Simulation summary

r²SCAN predicts that YMnC2 [Cmcm] has a G-modulus of 118 GPa and a Young modulus of 289 GPa.
r²SCAN predicts that ScNiRu2B [P4/mmm] has a zz component of the Sc electric-field-gradient tensor in its principal axis system of -1.22 ×10²¹ V/m², a Sc-site field-gradient asymmetry parameter of 0.00, a Sc NQCC (absolute value) of 6.51 MHz, a highest Sc NQR frequency of 1.39 MHz, a zz component of the Ni electric-field-gradient tensor in its principal axis system of 0.88 ×10²¹ V/m² and a Ni-site field-gradient asymmetry parameter of 0.00.